Computed values

Crystal  Space group  measured  Functional  Remark  E_form [eV atom⁻¹]
Y2C2I  C2/m  -  r2SCAN+rVV10  -  -0.83
Sr2Co2O5  Cc  -  r2SCAN  -  -2.10
Hf3Re2Si3C  P63/mcm  -  r2SCAN  -  -0.69
Y2NaI6  P312  -  r2SCAN+rVV10  -  -1.50
GaSbSe3  Pnma  -  r2SCAN+rVV10  -  -0.46
PuLu2B2  P-6m2  -  PBE  -  -0.34
Ni2CoW  Pmmm  -  PBEsol  not the ground state  0.06
CdCl2-type CdBr2  -  formation enthalpy = -316.2 kJ/mol (C19, 298.15 K)  PET-OMat-S+D3(BJ) (machine-learned potential)  -  -1.12